DFT results

hexagonal GaTe (P6$_{3}$/mmc, No. 194) was studied in r2SCAN, where its rms displacement along one axis (Ga, 0 K) equals 4.7 pm, its rms displacement along one axis (Ga, 300 K) equals 12.5 pm, its rms displacement along one axis (Te, 0 K) equals 4.1 pm and its rms displacement along one axis (Te, 300 K) equals 12.0 pm. wurtzite BP (P6$_{3}$mc, No. 186) was studied in r2SCAN, where its rms displacement along one axis (B, 0 K) equals 5.1 pm, its rms displacement along one axis (B, 300 K) equals 6.0 pm, its rms displacement along one axis (P, 0 K) equals 3.9 pm and its rms displacement along one axis (P, 300 K) equals 5.2 pm.